Calculated properties

## Mn2BaP2 in I4/mmm
PBE+U results
polycrystalline shear modulus G: 26.4 GPa
orientation-averaged Young's modulus: 66.9 GPa
Poisson's ratio (polycrystalline average): 0.268
second-order elastic constant C11: 112 GPa
second-order elastic constant C12: 14.3 GPa
second-order elastic constant C13: 25.7 GPa